Simulation summary

Al<sub>3</sub>As<sub>4</sub>In<sub>2</sub>Sb (space group Cm, #8) by MACE-MPA-0 (machine-learned potential) => unit cell volume 534.6 Å³, number of formula units Z 2, volume per atom 26.73 Å³
H<sub>4</sub>Li<sub>2</sub>Mg (space group I4/mmm, #139) by r2SCAN => volume of the unit cell 145.1 Å³, number of formula units Z 2, volume per atom 10.36 Å³
ErGeNi<sub>2</sub> (space group Pnma, #62) by PBE => volume of the conventional unit cell (Z = 4) 250.6 Å³
RhSnTe (space group P21/c) by r2SCAN+rVV10 => volume of the conventional unit cell (12 atoms) 267.7 Å³, volume per atom 22.31 Å³
TiNbVN3 (space group Imm2) by SevenNet-l3i5 (machine-learned potential) => cell volume 117.6 Å³, number of formula units Z 2
ScTaSn (space group I4/mmm) by r2SCAN => volume of the conventional unit cell 257.6 Å³, number of atoms in the cell 12
ScRuMoO6 (space group P-421m) by r2SCAN => volume of the unit cell 806.4 Å³, number of atoms in the cell 72
SrZnAl2S5 (space group P21) by r2SCAN => unit cell volume (Z = 8) 1636 Å³
CNNbZr (space group Pmma, #51) by HSE03+SOC => volume of the conventional unit cell 91.84 Å³, number of atoms in the cell 8
Ge2SbS3 (space group P21/m) by r2SCAN+rVV10 => cell volume V (Z = 2) 282.2 Å³, volume per atom 23.52 Å³
MoNTa (space group R3m, #160) by LDA => cell volume (hexagonal axes, Z = 3) 110.6 Å³, volume per atom 12.29 Å³
Mo2Ru4RhAl (space group R-3m) by r2SCAN+SOC => unit cell volume (hexagonal axes, Z = 3) 339.8 Å³
L12 Ir<sub>3</sub>Ta (space group Pm-3m, #221) by PBEsol => unit cell volume 58.66 Å³, number of atoms in the cell 4
C<sub>14</sub>H<sub>10</sub>Bi<sub>4</sub> (space group P-1, #2) by rVV10 (remark: doubtful: the k-mesh, or the interpolation on it, may be too coarse) => unit-cell volume 380.5 Å³, number of atoms in the cell 28
BaIn<sub>2</sub>Te<sub>4</sub> (space group I422, #97) by PBEsol => volume of the conventional unit cell 505.2 Å³, number of formula units Z 2
AuCu<sub>2</sub>Li (space group I-4m2, #119) by BEEF-vdW => volume of the unit cell 112.6 Å³, number of atoms in the cell 8, volume per atom 14.08 Å³
Cl<sub>2</sub>K<sub>4</sub>S<sub>3</sub> (space group Pmn2<sub>1</sub>, #31) by r2SCAN+rVV10 => volume of the conventional unit cell (Z = 2) 507.2 Å³, volume per atom 28.18 Å³
Ir<sub>5</sub>ScSi<sub>2</sub>Y<sub>2</sub> (space group P4/mbm, #127) by r2SCAN => unit cell volume 335.2 Å³, number of formula units Z 2
body-centered cubic Ti by EAM (force field) => unit cell volume 35.67 Å³, number of atoms in the cell 2
MoTa<sub>2</sub>V<sub>3</sub> (space group R-3m, #166) by HSE12s => unit cell volume (hexagonal axes) 273.6 Å³, number of atoms in the cell 18
rock-salt SrSe (space group Fm-3m) by LDA => unit-cell volume (8 atoms) 231.0 Å³
CdZn5SSe5 (space group Cm) by AM05 => cell volume V (Z = 2) 550.7 Å³
CeCuAl (space group P-62m) by PBE => conventional cell volume 179.3 Å³, number of formula units Z 3
CsKP<sub>3</sub> (space group Fmmm, #69) by r2SCAN => unit cell volume 1308 Å³, number of formula units Z 8, volume per atom 32.69 Å³
Cu<sub>4</sub>HfHg (space group F-43m, #216) by PBEsol => volume of the conventional unit cell 332.7 Å³, number of atoms in the cell 24
CCaN<sub>2</sub> (space group C2/m, #12) by rev-vdW-DF2 => unit cell volume 116.9 Å³, number of atoms in the cell 8
Al<sub>2</sub>MgO<sub>6</sub>Ti (space group R3, #146) by rigid-ion Morse (force field) => cell volume (hexagonal axes) 281.5 Å³, number of atoms in the cell 30, volume per atom 9.385 Å³
Mn<sub>3</sub>NPt (space group P-4m2, #115) by PBEsol => unit cell volume (5 atoms) 56.55 Å³
alpha-Fe<sub>2</sub>O<sub>3</sub> (space group R-3c, #167) by r2SCAN+rVV10 => unit-cell volume (hexagonal axes, 30 atoms) 296.4 Å³
CuGePSe (space group R3m, #160) by OFR2 => unit cell volume (hexagonal axes, Z = 3) 241.6 Å³
FeO<sub>5</sub>ScTi (space group P2<sub>1</sub>/c, #14) by r2SCAN+U => volume of the conventional unit cell (32 atoms) 338.2 Å³, volume per atom 10.57 Å³
Heusler GeMnNi<sub>2</sub> by r2SCAN => unit cell volume (16 atoms) 191.8 Å³